Calculated properties

[r2SCAN with HSE06 band edges] Ba1 O11 Ta2 V2 (R-3m, rhombohedral), O vacancy (Vac_O), on the 9d position, fractional coordinates 0.5, 0, 0.5 (remark: further charges may be stable; By its imaginary polar vibration the perfect crystal would distort at 0 K, and these numbers are for the undistorted form): zero phonon line (hole capture at charge +1) = 3.23 eV, relaxation energy (hole capture at charge +1) = 1.21 eV, mean phonon energy (hole capture at charge +1) = 90 meV, lower bound on the Huang Rhys factor (hole capture at charge +1) = 13.5, classical barrier to nonradiative capture (hole capture at charge +1) = 0.84 eV, emission peak if radiative (hole capture at charge +1) = 2.02 eV
[r2SCAN with HSE06 band edges] barium disilicate (Pnma, orthorhombic), K substitutional on Ba (K_Ba) (remark: further charges may be stable): zero phonon line (electron capture at charge 0) = 4.78 eV, relaxation energy (electron capture at charge 0) = 1.45 eV, mean phonon energy (electron capture at charge 0) = 80 meV, classical barrier to nonradiative capture (electron capture at charge 0) = 1.91 eV, emission peak if radiative (electron capture at charge 0) = 3.33 eV, emission width at 300 K (electron capture at charge 0) = 0.84 eV
[r2SCAN with HSE06 band edges] Ga1 Nb1 O6 Sr2 (I4/m, tetragonal), Si substitutional on Ga (Si_Ga) (remark: further charges may be stable): zero phonon line (hole capture at charge 0) = 4.21 eV, relaxation energy (hole capture at charge 0) = 0.86 eV, mean phonon energy (hole capture at charge 0) = 80 meV, lower bound on the Huang Rhys factor (hole capture at charge 0) = 10.7, classical barrier to nonradiative capture (hole capture at charge 0) = 3.28 eV, emission peak if radiative (hole capture at charge 0) = 3.35 eV
[r2SCAN with HSE06 band edges] chalcopyrite CuBSe2, Si substitutional on B (Si_B): zero phonon line (hole capture at charge -1) = 1.31 eV, relaxation energy (hole capture at charge -1) = 0.14 eV, mean phonon energy (hole capture at charge -1) = 37 meV, lower bound on the Huang Rhys factor (hole capture at charge -1) = 3.8, classical barrier to nonradiative capture (hole capture at charge -1) = 2.46 eV, emission peak if radiative (hole capture at charge -1) = 1.17 eV
[r2SCAN with HSE06 band edges] paracelsian-type SrGa2Si2O8, F substitutional on O (F_O), at (0.27, 0.64, 0.01) on a 4e lattice site: zero phonon line (hole capture at charge -1) = 4.02 eV, relaxation energy (hole capture at charge -1) = 2.81 eV, mean phonon energy (hole capture at charge -1) = 35 meV, lower bound on the Huang Rhys factor (hole capture at charge -1) = 81.0, classical barrier to nonradiative capture (hole capture at charge -1) = 0.13 eV, emission peak if radiative (hole capture at charge -1) = 1.21 eV
[HSE] 2H-tungsten disulfide, interstitial Al (Al_i) (remark: further charges may be stable): zero phonon line (electron capture at charge +2) = 1.19 eV, relaxation energy (electron capture at charge +2) = 0.03 eV, emission peak if radiative (electron capture at charge +2) = 1.16 eV, emission width at 300 K (electron capture at charge +2) = 0.09 eV
[r2SCAN+rVV10 with HSE06 band edges] HfI4 (C2/c), interstitial Cu: zero phonon line (hole capture at charge 0) = 2.17 eV, relaxation energy (hole capture at charge 0) = 0.50 eV, mean phonon energy (hole capture at charge 0) = 14 meV, lower bound on the Huang Rhys factor (hole capture at charge 0) = 36.3, classical barrier to nonradiative capture (hole capture at charge 0) = 1.42 eV, emission peak if radiative (hole capture at charge 0) = 1.68 eV
[r2SCAN with HSE06 band edges] BaSrCu2Se2F2 (P4mm), F vacancy: zero phonon line (hole capture at charge 0) = 1.65 eV, relaxation energy (hole capture at charge 0) = 0.58 eV, mean phonon energy (hole capture at charge 0) = 21 meV, lower bound on the Huang Rhys factor (hole capture at charge 0) = 27.7, classical barrier to nonradiative capture (hole capture at charge 0) = 0.49 eV, emission peak if radiative (hole capture at charge 0) = 1.07 eV
[r2SCAN with HSE06 band edges] Ba2 O6 Sr1 W1 (C2/m, monoclinic), La substitutional on Ba (La_Ba) (remark: further charges may be stable): zero phonon line (hole capture at charge 0) = 3.68 eV, relaxation energy (hole capture at charge 0) = 0.95 eV, mean phonon energy (hole capture at charge 0) = 75 meV, lower bound on the Huang Rhys factor (hole capture at charge 0) = 12.7, classical barrier to nonradiative capture (hole capture at charge 0) = 1.95 eV, emission peak if radiative (hole capture at charge 0) = 2.73 eV
[r2SCAN with HSE06 band edges] chalcopyrite silver aluminium sulfide (I-42d, tetragonal), Al self-interstitial (Al_i): zero phonon line (electron capture at charge +2) = 1.60 eV, relaxation energy (electron capture at charge +2) = 0.78 eV, emission peak if radiative (electron capture at charge +2) = 0.82 eV, emission width at 300 K (electron capture at charge +2) = 0.49 eV
[r2SCAN+rVV10 with HSE06 band edges] iodosyl sulfate (C2/c, monoclinic), interstitial Li (Li_i) (remark: further charges may be stable): zero phonon line (hole capture at charge 0) = 2.08 eV, relaxation energy (hole capture at charge 0) = 1.56 eV, mean phonon energy (hole capture at charge 0) = 37 meV, lower bound on the Huang Rhys factor (hole capture at charge 0) = 41.9, classical barrier to nonradiative capture (hole capture at charge 0) = 0.04 eV
[r2SCAN+rVV10 with HSE06 band edges] orthorhombic SiP2 (Pbam), C on P's site, site 4h at 0.04 0.88 0.5: zero phonon line (electron capture at charge 0) = 1.17 eV, relaxation energy (electron capture at charge 0) = 0.22 eV, mean phonon energy (electron capture at charge 0) = 51 meV, lower bound on the Huang Rhys factor (electron capture at charge 0) = 4.4, classical barrier to nonradiative capture (electron capture at charge 0) = 1.02 eV, emission peak if radiative (electron capture at charge 0) = 0.95 eV
[r2SCAN with HSE06 band edges] As2 O9 Zn4 (P2_1/c, monoclinic), Si substitutional on As (Si_As), at (0.0, 0.52, 0.21) on a 4e lattice site (remark: further charges may be stable): zero phonon line (electron capture at charge 0) = 2.61 eV, relaxation energy (electron capture at charge 0) = 1.27 eV, mean phonon energy (electron capture at charge 0) = 61 meV, lower bound on the Huang Rhys factor (electron capture at charge 0) = 20.7, classical barrier to nonradiative capture (electron capture at charge 0) = 0.36 eV, emission peak if radiative (electron capture at charge 0) = 1.34 eV
[DD-RSH-CAM] wurtzite GaN (P63mc), W on Ga's site (remark: further charges may be stable): zero phonon line (electron capture at charge +3) = 1.88 eV, relaxation energy (electron capture at charge +3) = 0.61 eV, mean phonon energy (electron capture at charge +3) = 94 meV, lower bound on the Huang Rhys factor (electron capture at charge +3) = 6.5, classical barrier to nonradiative capture (electron capture at charge +3) = 0.66 eV, emission peak if radiative (electron capture at charge +3) = 1.27 eV
[r2SCAN with HSE06 band edges] ilmenite-type zinc metastannate (R-3, rhombohedral), Ni substitutional on Sn (Ni_Sn) (remark: further charges may be stable): zero phonon line (hole capture at charge -1) = 2.48 eV, relaxation energy (hole capture at charge -1) = 0.86 eV, mean phonon energy (hole capture at charge -1) = 49 meV, lower bound on the Huang Rhys factor (hole capture at charge -1) = 17.7, classical barrier to nonradiative capture (hole capture at charge -1) = 0.76 eV, emission peak if radiative (hole capture at charge -1) = 1.62 eV
[r2SCAN with HSE06 band edges] O11 P2 W2 (Pnma, orthorhombic), O self-interstitial (O_i): zero phonon line (hole capture at charge 0) = 2.12 eV, relaxation energy (hole capture at charge 0) = 1.50 eV